* zinc-blende InP (space group F-43m), C on P's site next to P on In's site: r²SCAN lowest energy found relative to the nearest pair (charge +1, 4.9 Å apart) 0.38 eV
* w-aluminum nitride, S at the N position paired with C at the N position (S_{N}–C_{N}): r²SCAN lowest energy found relative to the nearest pair (charge 0, 4.37 Å apart) 0.16 eV